DFT results

compound & symmetry & method & result \\
\hline
SrCa$_7$Mn$_8$O$_{23}$ & Pm, no. 6 & r2SCAN+U & E_above_hull 42 meV/atom; D(E$_F$) 0.08 per eV per atom; bare Sommerfeld coefficient 7.4 mJ/(mol K²); mass density 4.59 g cm⁻³ \\
Hf2Fe3Ir & P63/mmc & DFT (r2SCAN) & E_above_hull 38 meV/atom; cohesive energy per atom 6.08 eV/atom; D(E$_F$) 0.53 per eV per atom; bare Sommerfeld coefficient 7.50 mJ/(mol K²); mass density 13.36 g cm⁻³; formation energy with SOC -0.453 eV/atom \\
Sc$_2$HfAl & P4/mmm, no. 123 & DFT (r2SCAN) & E_above_hull 86 meV/atom; cohesive energy per atom 4.70 eV/atom; D(E$_F$) 0.91 per eV per atom; bare Sommerfeld coefficient 8.60 mJ/(mol K²); mass density 5.80 g cm⁻³; formation energy with SOC -0.197 eV/atom \\
CmZnAl$_3$ & I4mm, no. 107 & DFT (r2SCAN) & E_above_hull 10 meV/atom; cohesive energy per atom 3.57 eV/atom; D(E$_F$) 0.35 per eV per atom; bare Sommerfeld coefficient 0.99 ×10⁻⁴ k_B/K per atom; mass density 6.84 g cm⁻³; net magnetic moment 0.00 μB per formula unit \\
RhPt5 & C2/m & DFT (r2SCAN) & E_above_hull 7 meV/atom; cohesive energy per atom 5.65 eV/atom; D(E$_F$) 1.24 per eV per atom; bare Sommerfeld coefficient 17.58 mJ/(mol K²); mass density 19.74 g cm⁻³; formation energy with SOC -0.011 eV/atom \\
Sc$_2$Mn$_4$Ga$_3$C$_3$ & C2/c, no. 15 & DFT (r2SCAN) & E_above_hull 0.0 meV/atom; cohesive energy per atom 4.77 eV/atom; D(E$_F$) 0.33 per eV per atom; bare Sommerfeld coefficient 9.2 mJ/(mol K²); mass density 6.17 g cm⁻³ \\
ScAlSi & Cmcm, no. 63 & DFT (r2SCAN) & E_above_hull 11 meV/atom; cohesive energy per atom 4.71 eV/atom; D(E$_F$) 0.30 per eV per atom; bare Sommerfeld coefficient 2.16 mJ/(mol K²); mass density 3.22 g cm⁻³ \\
BaIn$_3$ & P6$_3$/mmc, no. 194 & DFT (r2SCAN) & E_above_hull 78 meV/atom; cohesive energy per atom 2.80 eV/atom; D(E$_F$) 0.52 per eV per atom; bare Sommerfeld coefficient 4.88 mJ/(mol K²); mass density 6.19 g cm⁻³ \\
LaY2Ni4Zn2 & C2/m & DFT (r2SCAN) & E_above_hull 0.0 meV/atom; cohesive energy per atom 4.15 eV/atom; D(E$_F$) 0.65 per eV per atom; bare Sommerfeld coefficient 13.77 mJ/(mol K²); mass density 6.96 g cm⁻³ \\
La$_2$ZnSi$_3$ & Fmmm, no. 69 & DFT (r2SCAN) & E_above_hull 0.0 meV/atom; cohesive energy per atom 4.65 eV/atom; D(E$_F$) 0.22 per eV per atom; bare Sommerfeld coefficient 3.06 mJ/(mol K²); mass density 5.42 g cm⁻³ \\
Sc$_2$Pd$_3$Si$_5$ & Ibam, no. 72 & DFT (r2SCAN) & E_above_hull 72 meV/atom; cohesive energy per atom 5.04 eV/atom; D(E$_F$) 0.30 per eV per atom; bare Sommerfeld coefficient 7.0 mJ/(mol K²); mass density 5.69 g cm⁻³ \\
LaRu$_2$B$_6$ & Immm, no. 71 & DFT (r2SCAN) & E_above_hull 108 meV/atom; cohesive energy per atom 6.42 eV/atom; D(E$_F$) 0.33 per eV per atom; bare Sommerfeld coefficient 7.02 mJ/(mol K²); mass density 7.26 g cm⁻³ \\